DFT results

## β-indium monoselenide, under uniaxial strain of +2% in the [1-100] direction
r²SCAN+D3(BJ) results
volume per atom: 30.0 Å3/atom

## Nb3Sn2S5Se5 (P3m1, No. 156)
SOGGA results
remark: doubtful: it includes the strain energy of another functional's geometry
formation energy per atom: -0.67 eV/atom

## RhSbS (Pca21)
DFT (r2SCAN) results
EFG V_zz (Rh): -3.87 ×10²¹ V/m²
Rh quadrupolar asymmetry parameter η_Q: 0.31
EFG V_zz (Sb): 36.4 ×10²¹ V/m²
Sb quadrupolar asymmetry parameter η_Q: 0.07
absolute value of the nuclear quadrupole coupling constant of antimony: 478 MHz
highest Sb NQR frequency: 143 MHz

## (110) TaW4Ir5 surface (P4/mmm, No. 123), 7.8 Å thick layer
optB88-vdW results
remark: doubtful: it includes the strain energy of another functional's geometry
surface energy σ: 3.65 J/m2

## CaCd5As4 (P-3m1)
SCAN results
average DOS within approximately ±0.2 eV of the Fermi level: 0.120 states/eV per atom

## Ba2SrBN3 (P4/mmm)
DFT (r2SCAN) results
shortest B–N distance: 1.35 angstrom
shortest Ba–N distance: 2.49 angstrom
shortest Sr–N distance: 2.85 angstrom

## strontium bismuth tantalate (100) [Cmc2_1] with a calcium sulfide (100) [Fm-3m] overlayer
r²SCAN+rVV10 results
minimum atom–atom distance between film and substrate: 2.27 angstrom

## La3FeO6 (Cmc2_1, No. 36)
a learned potential, quasi-harmonic to first order, on a structure that the potential relaxed and DFT didn't results
average linear thermal expansion coefficient at 300 K (machine-learning potential): 8.0 ×10⁻⁶ K⁻¹
mean linear thermal expansion coefficient from 300 to 1000 K predicted by a machine-learning potential: 9.0 ×10⁻⁶ K⁻¹
average Grüneisen parameter at 300 K from a machine-learning potential: 1.37
thermal pressure coefficient αK_T at 300 K (MLIP): 2.98 MPa/K
axial thermal expansivity along a at T = 300 K using a machine-learned force field: 8.3 ×10⁻⁶ K⁻¹
linear thermal expansion coefficient along the b axis at 300 K from a machine-learned potential: 8.9 ×10⁻⁶ K⁻¹

## Zn2SbNi3O8 (R-3m, No. 166)
PET-OMat-S (machine-learned potential) results
remark: not the ground state; without LO-TO splitting
maximum zone-center phonon frequency (no LO-TO splitting): 647 1/cm

## germanium dioxide (100) [P4_2/mnm] with an iridium oxide (110) [P4_2/mnm] overlayer
r²SCAN+rVV10 results
minimum atom–atom distance between film and substrate: 1.91 angstrom
interface dipole potential: -0.757 eV

## NaCa2IO6 (P21/c), (011) surface, ending in half a plane of Na over O, from the bulk band edges
DFT (r2SCAN) results
surface ionisation energy: 5.27 eV

## In2HfS3 (P2_1/m, No. 11)
HSE06 + SOC results
undoped electrical conductivity over relaxation time along the third principal axis at 300 K: 0.086 ×10¹⁸ per Ω m s
undoped electrical conductivity over relaxation time along the third principal axis at 600 K: 0.53 ×10¹⁸ per Ω m s
undoped electrical conductivity over relaxation time along the third principal axis at 900 K: 1.1 ×10¹⁸ per Ω m s